1. Al8PAs7 (R3m): HSE06 theoretical band-gap energy 2.06 eV
2. Cs3AcU2Se6 (C2/m): r2SCAN+rVV10 saturation magnetization 0.16 T
3. monoclinic Ga₉Rh₃Sc₂(201̄) slab (C2/c): r2SCAN surface energy σ 1.50 J m-2
4. YInSe2 (R-3m): SevenNet-l3i5 (machine-learned potential) V/N 29.8 A^3/atom
5. CdZnTe2 (Cm): r2SCAN+rVV10 electron density-of-states effective mass 0.11 m₀, conduction band effective density of states N_c at room temperature 9.2e+17 cm^-3, energy separation to the next conduction band 0.42 eV, effective mass of a hole (m*_h) 0.69 m₀, effective hole mass for density of states calculations 0.83 m₀, VB effective density of states at room temperature 1.9e+19 cm^-3
6. rhombohedral CoLa₆Pt₂Rh (R3): r2SCAN theoretical energy gap including spin-orbit interaction 0.00 eV
7. FeNi (I41/amd): r2SCAN ΔE_f -0.06 eV per atom
8. rhombohedral Au₂BaGa (R3̄m): SevenNet-l3i5 (machine-learned potential) ΔE_f -0.60 eV per atom
9. orthorhombic BaLu₂O₄ (Cmcm), at T = 600 K: r2SCAN force from third-order IFCs as % of that from second-order IFCs at classical thermal displacements 22, four-phonon percentage of the total scattering rate of heat-carrying phonons 13, percent of lattice heat conduction due to interband phonon tunneling 13
10. orthorhombic H₄MgYb (Cmc2₁): r2SCAN electron effective mass along [100] 0.94 m₀, electron effective mass m_e* along the b direction 1.0 m₀, electron effective mass along the c axis 1.3 m₀
11. orthorhombic AgNiS₃Sb (P2₁2₁2₁), Sn_Sb, in the growth limit that most favours this defect: r2SCAN with HSE06 band edges defect formation energy E^f for a mid-gap Fermi level 0.68 eV
12. TlAlSe2 (I4/mcm): GW (G0W0 from r2SCAN) theoretical min. direct gap 1.60 eV, VBM quasiparticle weight Z 0.78, quasiparticle renormalization factor Z at the CBM 0.81, theoretical energy gap including spin-orbit interaction 1.35 eV, theoretical SOC-corrected minimum direct gap 1.39 eV